DFT results

CuZn2As2O8 in P-1, triclinic
functional: r2SCAN
unit-cell volume: 155.8 Å³
number of formula units Z: 1